Simulation summary

PBE gives Pb4 Se5 Sn1 (space group R-3m) a unit-cell volume (hexagonal axes, 30 atoms) of 888.3 Å³.

optPBE-vdW gives Hf1 S4 Se6 Sn4 (space group P3m1) a unit-cell volume of 392.3 Å³ and a number of atoms in the cell of 15.

r2SCAN+rVV10 predicts that Y2Sn3Sb (space group Amm2) has a unit-cell volume (Z = 2) of 312.0 Å³ and a volume per atom of 26.00 Å³.

r2SCAN predicts that As3 In6 P1 Sb2 (space group P3m1) has a unit-cell volume of 362.5 Å³ and a number of atoms in the cell of 12.